First-principles data

Cr<sub>3</sub>V<sub>5</sub> in R32, rhombohedral by HISS (remark: doubtful: it relaxed to a cell whose proportions differ from the given one's by over 8%) => N(E) within ~0.4 eV of E<sub>F</sub> 0.550 states/eV per atom, highest zone-center phonon frequency of the computed cell 336.6 1/cm, ΔH<sub>mix</sub> from the Pm-3n end members Cr and V -75.93 meV atom⁻¹
Cu<sub>5</sub>Pd<sub>6</sub>Ge in Immm, orthorhombic by r2SCAN meta-GGA => colour parameter L* 82, a* (CIELAB colour) 1, CIELAB b* 8, colour coordinate C* (CIELAB) 8
Zn<sub>2</sub>TcTi<sub>3</sub> in P4/mmm, tetragonal by r2SCAN meta-GGA => ω<sub>p</sub> 2.82 eV, Fermi-surface rms average of v<sub>F</sub> 2.91 ×10⁵ m/s, ρ<sub>0λ</sub> product 19.1 ×10⁻¹⁶ Ω m², ω<sub>p</sub>,min 2.11 eV, ω<sub>p</sub>,max 3.12 eV, ρ × λ (best axis) 15.7 ×10⁻¹⁶ Ω m²
I4/mcm Hf2Ge(211) on Fm-3m CaO(100) by r2SCAN+rVV10 => d<sub>min</sub> (film–substrate) 2.08 Å, interface dipole 3.33 eV
NiFe<sub>2</sub>Cr in I4/mmm, tetragonal by r2SCAN meta-GGA => m(Cr) -2.79 Bohr magnetons, m(Fe) 2.74 Bohr magnetons, m(Ni) 0.35 Bohr magnetons
GdNi2Hg in Pmma by r2SCAN meta-GGA => average Bader volume of Gd 17.5 Å3, average Bader volume of Ni 13.3 Å3, average Bader volume of Hg 25.7 Å3
Zr3TiIn2 in Cmmm by r2SCAN meta-GGA => single-crystal elastic constant C44 69.2 GPa, single-crystal elastic constant C55 82.3 GPa, single-crystal elastic constant C66 55.2 GPa
Ba<sub>2</sub>NiB<sub>2</sub>O<sub>6</sub> in R-3m, rhombohedral by r2SCAN+U => effective mass of electrons 3.00 m_e
Nb<sub>4</sub>MnTe<sub>4</sub> in P4/m, tetragonal by r2SCAN meta-GGA => maximum local magnetic moment 2.05 Bohr magnetons, volume magnetization μ<sub>0M</sub> 0.00 T, absolute DOS spin polarization at E<sub>F</sub> 0.00 %, energy of the lowest non-ferromagnetic order relative to the ferromagnetic state -20 meV per magnetic atom
D022 VAl3 in I4/mmm, +1.2% shear strain between [100] and [001] by WC => R(589 nm) 55.10 %, refractive index n (λ = 589 nm) 5.194, imaginary refractive index (589 nm) 2.812, refractive index n (λ = 193 nm) 0.857, imaginary refractive index (193 nm) 3.138
Li2ZnSiO4 in Pmn21 by r2SCAN meta-GGA (remark: signs depend on the cell's orientation) => clamped-ion electro-optic coefficient r<sub>33</sub> -0.34 pm/V, clamped-ion electro-optic coefficient r<sub>23</sub> 0.15 pm/V, clamped-ion electro-optic coefficient r<sub>13</sub> 0.01 pm/V, clamped-ion electro-optic coefficient r<sub>42</sub> 0.14 pm/V, clamped-ion electro-optic coefficient r<sub>51</sub> 0.01 pm/V
CoTa<sub>2</sub>B<sub>2</sub>(011) slab in Immm, orthorhombic by r2SCAN meta-GGA => γ<sub>surf</sub> 3.46 J m-2
Ru<sub>2</sub>TaHf in P4/mmm, tetragonal by r2SCAN meta-GGA => D(E<sub>F</sub>) with spin-orbit interaction 0.67 per eV per atom, cohesive energy per atom with spin-orbit coupling (SOC) 7.04 eV atom⁻¹
Ge<sub>6</sub>H<sub>18</sub>F<sub>2</sub>N<sub>2</sub>Pd in C2/m, monoclinic by r2SCAN+rVV10+SOC => effective mass of electrons 1.02 m_e
InZnMg<sub>6</sub>Ba<sub>2</sub> in R-3m, rhombohedral by r2SCAN meta-GGA => EFG tensor eigenvalue V<sub>zz</sub> for Ba -5.61 ×10²¹ V/m², electric field gradient asymmetry η at the barium nucleus 0.00, modulus of the barium nuclear quadrupole coupling e²Qq/h 32.0 MHz, frequency of the uppermost Ba NQR line 16.0 MHz, EFG tensor eigenvalue V<sub>zz</sub> for Mg -1.55 ×10²¹ V/m², electric field gradient asymmetry η at the magnesium nucleus 0.16
Au<sub>4</sub>HfSc in C2/m, monoclinic, spin-orbit: if heavy by the bands' velocities (r2SCAN, with PBEsol's spin-orbit correction) => r²SCAN intraband plasma frequency with spin-orbit coupling correction, if any 3.06 eV
NiZr<sub>2</sub>As in Amm2, orthorhombic by r2SCAN meta-GGA => imaginary part of the interband dielectric function at 0.5 eV 34, imaginary part of the interband dielectric function at 0.75 eV 44, imaginary part of the interband dielectric function at 1 eV 29, imaginary part of the interband dielectric function at 1.25 eV 20, imaginary part of the interband dielectric function at 1.5 eV 20, imaginary part of the interband dielectric function at 2 eV 23
LiNaO in F-43m, cubic by rSCAN => ΔH<sub>f</sub> -1.51 eV atom⁻¹
AuCaSb in P6<sub>3</sub>/mmc, hexagonal, positive charge carriers (holes) by r2SCAN with spin–orbit coupling (remark: The undoped crystal's own electrons and holes change the coefficient by 10 μV/K or more up to 10²⁰ per cm³ at 300 K, up to 10²⁰ at 600 K and up to 10²⁰ at 900 K, and the second set's often at heavier doping and lower temperature too. Those values, of which some even have their sign reversed, hang on the overlap, and on giving electrons and holes the same relaxation time. r2SCAN can close a real gap) => peak relaxation-time-normalized power factor at 300 K 4.1 ×10¹⁰ W/(m K² s), peak relaxation-time-normalized power factor at 600 K 6.6 ×10¹⁰ W/(m K² s), peak relaxation-time-normalized power factor at 900 K 14 ×10¹⁰ W/(m K² s)
CrMgP<sub>2</sub>O<sub>7</sub> in P2<sub>1</sub>/c, monoclinic by r2SCAN+U => convex hull distance ΔE<sub>hull</sub> 39 meV atom⁻¹, theoretical density 3.28 g/cm3
Zn<sub>5</sub>Ir<sub>2</sub>Ba in Immm, orthorhombic by r2SCAN meta-GGA => real part of the dielectric constant at a wavelength of 633 nm -3.5, imaginary relative permittivity (2nk) at 633 nm 17
K<sub>5</sub>RbI<sub>6</sub> in C2/m, monoclinic by r2SCAN+rVV10 => EFG tensor eigenvalue V<sub>zz</sub> for Rb 0.095 ×10²¹ V/m², electric field gradient asymmetry η at the rubidium nucleus 0.04, modulus of the rubidium nuclear quadrupole coupling e²Qq/h 0.308 MHz, frequency of the uppermost Rb NQR line 0.154 MHz
Cs<sub>2</sub>SeS<sub>2</sub> in Cmc2<sub>1</sub>, orthorhombic by SevenNet-0 (machine-learned potential) => minimum optical phonon frequency ω<sub>min</sub> at the Γ point (imaginary modes negative) 23.12 1/cm
lead(IV) sulfide (PbS<sub>2</sub>) in Pa-3, cubic by r2SCAN+rVV10 => atomic volume 27.2 Å^3/atom
YCu<sub>2</sub>/SiGe(100) contact by r2SCAN meta-GGA => interfacial energy -0.87 J m-2
InCdPS in R3m, rhombohedral by r2SCAN+rVV10 => phosphorus 3p band centre (filled states only, valence band top at zero) -2.15 eV, S 3p orbital occupancy per atom 5.1, sulfur 3p band centre (filled states only, valence band top at zero) -2.73 eV
Al<sub>2</sub>Sr<sub>3</sub>Si<sub>2</sub> in Immm, orthorhombic by r2SCAN meta-GGA => mean Bader effective charge Q<sub>B</sub> of Sr 1.33 e, mean Bader effective charge Q<sub>B</sub> of Al 0.40 e, mean Bader effective charge Q<sub>B</sub> of Si -2.39 e
Ga<sub>2</sub>Zn<sub>4</sub>Sr<sub>3</sub> in C2/m, monoclinic by r2SCAN meta-GGA => volume magnetization μ<sub>0M</sub> 0.032 T, spin polarization P at the Fermi energy -2 %
AgKRbSb in P2<sub>1</sub>/m, monoclinic by r2SCAN+rVV10 => Rb 4p orbital occupancy per atom 6.0, rubidium 4p band centre (filled states only, valence band top at zero) -11.91 eV, K 3p orbital occupancy per atom 6.0, potassium 3p band centre (filled states only, valence band top at zero) -14.52 eV, Ag 4d orbital occupancy per atom 9.9, silver 4d band centre (filled states only, valence band top at zero) -3.88 eV
Zn<sub>2</sub>Cu<sub>2</sub>Ca<sub>3</sub>As<sub>4</sub> in P-3m1, trigonal, V<sub>Ca</sub>, Wyckoff 2c, x = 0, y = 0, z = 0.27, in the chemical potential limit that most favors the defect by r2SCAN with HSE06 band edges => formation energy E<sub>f</sub> of the defect with charge 0 for a Fermi level at the top of the valence band 0.40 eV, formation energy E<sub>f</sub> of the defect with charge -1 for a Fermi level at the top of the valence band 0.41 eV, formation energy E<sub>f</sub> of the defect with charge -2 for a Fermi level at the top of the valence band 0.45 eV
LaAtCl<sub>2</sub> in P2<sub>1</sub>/m, monoclinic by r2SCAN with spin–orbit coupling => r2SCAN+SOC band gap 2.03 eV
RuBi<sub>6</sub>O<sub>12</sub> in P-1, triclinic by r2SCAN meta-GGA => rms displacement of Bi along the a axis at 298 K 0.090 Å, Bi rms displacement from equilibrium along b, ⟨u_b²⟩^(1/2), at 298 K 0.088 Å, rms vibrational amplitude of bismuth in the c direction at 298 K 0.090 Å, rms displacement of Ru along the a axis at 298 K 0.089 Å, Ru rms displacement from equilibrium along b, ⟨u_b²⟩^(1/2), at 298 K 0.085 Å, rms vibrational amplitude of ruthenium in the c direction at 298 K 0.085 Å